Computed values

kotulskite (palladium monotelluride)
functional: PBEsol+DMFT
maximum PM-phase persistent d-shell moment: 0.027 Bohr magnetons
largest instantaneous d-shell magnetic moment: 0.746 Bohr magnetons

Co2Ge3Sm3 [Cmcm]
functional: DFT-r2SCAN
remark: 4f moments left out
largest atomic magnetic moment: 1.43 Bohr magnetons
magnetization: 0.00 T
unsigned degree of spin polarisation at EF: 0.00 %
E(lowest non-FM order) − E(FM): -9 meV per magnetic atom